{"formula": "Ba2Pt2Al", "sg": "R-3m, No. 166", "xc": "r2SCAN+rVV10", "energy of exfoliation [meV/Å^2]": 33.9, "per-atom exfoliation energy [meV per atom]": 111, "exfoliation energy E_exf referenced to a more stable stacking sequence [meV/Å^2]": 35.4, "monolayer DOS at E_F [per eV per atom]": 0.84, "Φ_monolayer [eV]": 2.82}